According to r2SCAN+U, the (001) face of Zn2Fe(PO4)2·4H2O (space group P21/c) (terminated by O (out of PO) over O, H, P (out of PO) and H) has a height of occupied surface states above the valence-band maximum (VBM) of 0.32 eV and a direction-averaged surface stress (tensile positive) of -0.1 N/m.
According to hybrid DFT (HSE06), CuBr(110) on top of AgInS2(110) (remark: this method missed its lab check) has a hole barrier from the film into the substrate of 0.77 eV and an electron barrier from the substrate into the film of 1.49 eV.
According to DFT (r2SCAN), V4MnRu5 (space group P4/mmm) has an EFG Vzz (Mn) of 0.27 ×10²¹ V/m², an EFG asymmetry (Mn) of 0.00, an absolute value of eQV_zz/h at the manganese nucleus of 2.17 MHz and a max. NQR freq. (Mn) of 0.652 MHz.
According to r2SCAN+U, KBa2CoO4 (space group I4/mmm) has an E above hull of 29 meV per atom and a density of 5.34 g/cm^3.
At the DFT (r2SCAN) level, a self-trapped electron in BaTa2O6 (space group P-31m) shows a trapping energy of 0.99 eV, an energy level below the conduction band minimum of 2.41 eV, an energy cost of the lattice distortion of 1.42 eV and a barrier height for site-to-site hopping of 0.21 eV.
According to r2SCAN with HSE06 band edges, a nitrogen substitutional on oxygen in Al4GeO8 (space group C2/m) (site 4i at 0.44 0 0.08, in the growth that favours it most) (remark: further charges may be stable) has a formation energy (EF = Eg/2) of 2.77 eV.
At the DFT (r2SCAN) level, the (103) face of Zr6ON2 (space group Pnnm) shows a work function φ of 3.16 eV.
At the r2SCAN+rVV10 level, C12H12Br2CuN2O3 (space group P-1) shows a net magnetic moment μ of 0.00 μ_B/atom.